{"formula": "La2FeMnO6", "sg": "Fm-3m", "xc": "LDA", "remark": "another spin order may be lower", "magnetic moment [μB per formula unit]": 5.60}